Crystal & Space group & Theory & Remark & Result \\
\hline
Hf3Si2 & P4/mbm, #127 & revTPSS & - & formation energy -0.92 eV per atom \\
ordered Hf0.25Zr0.75O2 & C2/m, #12 & AM05 & doubtful & electron band mass 0.77 m0 \\
Ag2ZnSiO4 & Pc, #7 & r²SCAN with spin–orbit coupling & The undoped crystal's own electrons and holes change the coefficient by 10 μV/K or more up to 10¹⁹ per cm³ at 900 K, and the second set's often at heavier doping and lower temperature too. Those values, of which some even have their sign reversed, hang on the gap, and on giving electrons and holes the same relaxation time. r2SCAN usually makes a gap too narrow. HSE06 gives these bands a gap of 2.18 eV; The holes are so heavy that they may hop rather than move in bands, which the calculation assumes & σ/τ (undoped, best-conducting axis, 600 K) 0.0012 ×10¹⁸ per Ω m s; σ/τ (undoped, best-conducting axis, 900 K) 0.051 ×10¹⁸ per Ω m s; second-largest principal value of intrinsic σ/τ at 600 K 0.00098 ×10¹⁸ per Ω m s; second-largest principal value of intrinsic σ/τ at 900 K 0.043 ×10¹⁸ per Ω m s; σ3/τ (undoped, 600 K) 0.00083 ×10¹⁸ per Ω m s; σ3/τ (undoped, 900 K) 0.036 ×10¹⁸ per Ω m s \\
OsOF4 & P21/c, #14 & r²SCAN+rVV10 & - & slope of Eg versus pressure -19.3 meV/GPa; theoretical dE_g/d ln V 0.34 eV; theoretical derivative of the smallest direct gap with respect to ln V 0.36 eV; hydrostatic bulk modulus 17.9 GPa \\